Simulation summary

## rhodium dioxide (RhO2) (R-3m, no. 166)
PBEsol+DMFT results
γ<sub>el</sub>: 10.782 mJ/(mol K²)

## Ba2CoN2 (C2/m), (010) surface, 5.6 Å film
PBEsol+DMFT results
γ<sub>el</sub>: 55.20 mJ/(mol K²)

## InPdTiMg (F-43m, no. 216)
PBEsol+DMFT results
γ<sub>el</sub>: 6.736 mJ/(mol K²)

## CoMnBaP<sub>2</sub>, slab model of the (100) surface, around 8 angstroms thick, outermost manganese swapped out for nickel
PBEsol+DMFT results
γ<sub>el</sub>: 13.555 mJ/(mol K²)

## Ni<sub>3</sub>MgS<sub>4</sub> (P-43m, no. 215), [001]–[110] shear strain: +1.5%
PBEsol+DMFT results
γ<sub>el</sub>: 22.712 mJ/(mol K²)

## NiW<sub>3</sub>Al<sub>2</sub> (C2, no. 5), at a pressure of 8 GPa
PBEsol+DMFT results
γ<sub>el</sub>: 8.958 mJ/(mol K²)

## WV₂CN₂ (Fmmm), lattice fixed to that of CrV₂CN₂
PBEsol+DMFT results
γ<sub>el</sub>: 14.994 mJ/(mol K²)

## FeIr7 (Fm-3m)
PBEsol+DMFT results
remark: not the ground state
γ<sub>el</sub>: 30.344 mJ/(mol K²)

## TiHfSe<sub>2</sub>Te<sub>2</sub> (P3m1, no. 156)
PBEsol+DMFT results
γ<sub>el</sub>: 4.194 mJ/(mol K²)

## Pt<sub>3</sub>Ru (P4/nmm, no. 129)
PBEsol+DMFT results
γ<sub>el</sub>: 15.056 mJ/(mol K²)

## zirconium nickel tin (ZrNiSn) (P6<sub>3</sub>mc, no. 186), using the ZrPdSn cell parameters
PBEsol+DMFT results
γ<sub>el</sub>: 1.620 mJ/(mol K²)

## CuBeSe2 (I-42d), -1% uniaxial strain along [110]
PBEsol+DMFT results
γ<sub>el</sub>: 8.212 mJ/(mol K²)

## Ga<sub>2</sub>Ni<sub>2</sub>RuCuTa<sub>2</sub> (C222, no. 21)
PBEsol+DMFT results
γ<sub>el</sub>: 9.496 mJ/(mol K²)

## Al<sub>2</sub>Pt<sub>2</sub>CoCrTi<sub>2</sub> (Pmmm, no. 47), [100] axis strained uniaxially by -0.75%
PBEsol+DMFT results
γ<sub>el</sub>: 16.160 mJ/(mol K²)

## Mg2Hg2Zn3CuS8 (Pm)
PBEsol+DMFT results
γ<sub>el</sub>: 15.82 mJ/(mol K²)

## Co<sub>4</sub>VTi<sub>3</sub> (P4/mmm, no. 123)
PBEsol+DMFT results
γ<sub>el</sub>: 53.040 mJ/(mol K²)